Calculated properties

GGA-PBEsol gives CaZn₃O₄ (No. 8) a mean atomic volume of 13 Å^3/atom. r2SCAN+rVV10 predicts that ZnGa₂Te₂S₂ (No. 1) has a mean atomic volume of 25 Å^3/atom. GGA-PBEsol predicts that Mg3YTe4 (Cmmm) has a mean atomic volume of 27 Å^3/atom. r²SCAN gives Cu₂PtAl₃ (No. 123) a mean atomic volume of 13 Å^3/atom. r²SCAN gives ordered Hf₀.₅Zr₀.₅N (No. 123) a mean atomic volume of 12 Å^3/atom. HSE06 gives Cs₄CdAs₂ (No. 166) a mean atomic volume of 49 Å^3/atom. HSE06+D3 predicts that C₁₈H₁₀F₂N₂ (No. 14) has a mean atomic volume of 10 Å^3/atom. r²SCAN predicts that Sc₂Tc₃Si (No. 166) has a mean atomic volume of 16 Å^3/atom. r2SCAN+rVV10 gives GeS₅ (No. 1) a mean atomic volume of 26 Å^3/atom. HSE06 predicts that Cu6W4O15 (C2/m) has a mean atomic volume of 14 Å^3/atom. r²SCAN gives RbHgF₄ (No. 15) a mean atomic volume of 18 Å^3/atom. optB88-vdW predicts that Re2Ti2S3Te5 (P3m1) has a mean atomic volume of 24 Å^3/atom.